AgZr5 in P4/mmm, point defect Zr_Ag^{0}, supercell size: 24 atoms | r2SCAN | mean outward shift of the defect site's first shell of neighbours: 0.013 Å | largest shift of a host atom: 0.040 Å
Ga2AlSb3 in Pmm2, neutral Sb vacancy (site 1 of 4), 24-atom cell | r2SCAN | mean outward shift of the defect site's first shell of neighbours: -0.160 Å | largest shift of a host atom: 0.591 Å
Al4NiY2Si2 in I4/mmm, point defect Ni_Si^{0}, supercell size: 36 atoms | r2SCAN | mean outward shift of the defect site's first shell of neighbours: -0.067 Å | largest shift of a host atom: 0.111 Å
Al3In3P2Sb4 in P1, point defect V_Sb^{0} (site 3 of 4), supercell size: 24 atoms | r2SCAN | mean outward shift of the defect site's first shell of neighbours: -0.448 Å | largest shift of a host atom: 1.266 Å
MoNbSSe3 in Pmm2, point defect Se_S^{0}, supercell size: 24 atoms | r2SCAN+D3(BJ) | mean outward shift of the defect site's first shell of neighbours: 0.054 Å | largest shift of a host atom: 0.059 Å
Ta5NbW3Ru3 in Pm, neutral Ru vacancy (site 1 of 3), 24-atom cell | r2SCAN | mean outward shift of the defect site's first shell of neighbours: -0.045 Å | largest shift of a host atom: 0.049 Å
Al3Ga3P4As2 in Cm, point defect V_Al^{0} (next to 3 As and 1 P), supercell size: 36 atoms | r2SCAN | mean outward shift of the defect site's first shell of neighbours: -0.170 Å | largest shift of a host atom: 0.258 Å
Mg7In4Sn in P-3m1, neutral Mg-on-In antisite (site 1 of 2), 48-atom cell | r2SCAN | mean outward shift of the defect site's first shell of neighbours: 0.013 Å | largest shift of a host atom: 0.042 Å
Fe2NiGa in P4/mmm, neutral Ga-on-Fe antisite, 32-atom cell | PBEsol | mean outward shift of the defect site's first shell of neighbours: 0.024 Å | largest shift of a host atom: 0.077 Å
PdZrBa2O6 in Fm-3m, point defect V_Zr^{0}, supercell size: 40 atoms | r2SCAN | mean outward shift of the defect site's first shell of neighbours: 0.113 Å | largest shift of a host atom: 0.113 Å
AlZn7 in Fm-3m, point defect V_Zn^{0} (next to 12 Zn), supercell size: 32 atoms | r2SCAN | mean outward shift of the defect site's first shell of neighbours: -0.050 Å | largest shift of a host atom: 0.050 Å
La2FeAlO6 in R-3, neutral Al-on-Fe antisite, 40-atom cell | r2SCAN (remark: not the ground state) | mean outward shift of the defect site's first shell of neighbours: -0.078 Å | largest shift of a host atom: 0.115 Å